Simulation summary

compound  symmetry  case  theory  result
RhPt3Al4  R3  neutral Rh-on-Pt antisite, 32-atom cell  HSE06  density of electronic states g(E) within roughly 0.4 eV on either side of the Fermi level 0.376 states/eV per atom
Sc2MgGaC  P4/mmm  -  r²SCAN  electric field gradient Vzz at C 2.30 ×10²¹ V/m²; C quadrupolar asymmetry parameter ηQ 0.00